Calculated properties

formula; space group; theory; result
GdCuAs2; P4/nmm, #129; MACE-MPA-0 (machine-learned potential); "conventional cell volume (8 atoms) 154.9 Å³; volume per atom 19.36 Å³"
SrLiBi; P-6m2; r²SCAN; unit cell volume (Z = 1) 91.30 Å³
Pd7Zn; I4/mmm, #139; PBEsol; conventional cell volume (16 atoms) 229.7 Å³
zinc-blende CoO; -; r²SCAN; "cell volume V 91.20 Å³; number of atoms in the cell 8"
BaCuSnF6; C2, #5; r²SCAN; unit cell volume (Z = 2) 324.0 Å³
Ti2MoMn; P4/mmm; r²SCAN; "cell volume V 62.68 Å³; number of formula units Z 1"
zinc-blende GaP; F-43m, #216; r²SCAN; unit cell volume (Z = 4) 162.1 Å³
CsKNa2C4; Pmm2; rMS-RPBEl; "cell volume 191.7 Å³; number of formula units Z 1; volume per atom 23.96 Å³"
Zr6Ga2P; P-62m, #189; r²SCAN; "cell volume 180.2 Å³; number of formula units Z 1"
ZnSnSb2; P-4m2; PBEsol; "cell volume V 124.3 Å³; number of atoms in the cell 4"
Sr3Mg2Li2As4; P-3m1, #164; PET-OMat-S+D3(BJ) (machine-learned potential); "conventional cell volume (11 atoms) 258.7 Å³; volume per atom 23.52 Å³"
Mg2Sc3Pd4; P-3m1, #164; r2SCAN+SOC; "unit-cell volume 159.5 Å³; number of formula units Z 1; volume per atom 17.72 Å³"
Ge4S3Se4Te; P3m1; rev-vdW-DF2; "unit cell volume 267.7 Å³; number of formula units Z 1"
CuInPbTe3Se; P1, #1; PBEsol; unit cell volume (Z = 1) 215.3 Å³
Cu3In5Sn3Sb; Amm2, #38; PET-OMat-S (machine-learned potential); "cell volume V 593.6 Å³; number of atoms in the cell 24"
Au2ZnGeS4; I-42m, #121; r²SCAN; unit cell volume (Z = 2) 338.4 Å³
greenockite (CdS); -; SCAN; "volume of the unit cell 101.0 Å³; number of formula units Z 2"
YbRhIn5; P4/mmm, #123; r²SCAN; "volume of the conventional unit cell (7 atoms) 159.1 Å³; volume per atom 22.73 Å³"
Mg2Co12Ni8AlB6; F-43m, #216; r²SCAN; unit cell volume (116 atoms) 1148 Å³
ScTiO; P4/nmm; OFR2; "unit cell volume 78.68 Å³; number of atoms in the cell 6"
Sr4Ti3O10; I4/mmm; PET-MAD-S 1.6 (machine-learned potential); volume of the conventional unit cell (Z = 2) 429.5 Å³
In2GaAlP4; I-4, #82; LDA; "unit cell volume 355.0 Å³; number of formula units Z 2; volume per atom 22.19 Å³"
ScPt2Pb; Cmcm, #63; MACE-MPA-0 (machine-learned potential); unit cell volume (16 atoms) 323.2 Å³
La4GeSb; P21/m, #11; r²SCAN; "unit cell volume 397.4 Å³; number of formula units Z 2"
HfTa4CN3; Cm, #8; PBEsol; "unit-cell volume 211.6 Å³; number of atoms in the cell 18"
Ir3Si; Fm-3m, #225; MACE-MPA-0 (machine-learned potential); "unit cell volume 230.9 Å³; number of formula units Z 4"
Rb2PtTe2; Immm, #71; PET-OMat-S (machine-learned potential); "unit-cell volume 364.2 Å³; number of formula units Z 2; volume per atom 36.42 Å³"
Cs2Rb2KCuBi2; R-3m, #166; MACE-MPA-0 (machine-learned potential); "unit cell volume (hexagonal axes, 24 atoms) 1067 Å³; volume per atom 44.46 Å³"
Sn2TiSe6; R-3, #148; HSE06+D3(BJ); "conventional cell volume (hexagonal axes) 636.9 Å³; number of atoms in the cell 27"
CaPdGa2Ge; I4mm, #107; MACE-MPA-0 (machine-learned potential); "cell volume V 198.1 Å³; number of formula units Z 2"
CdFeO2; P4/mmm, #123; PBEsol; "conventional cell volume 45.83 Å³; number of formula units Z 1"
Li4P2O7; P-1; r²SCAN; "cell volume V 283.1 Å³; number of formula units Z 2; volume per atom 10.89 Å³"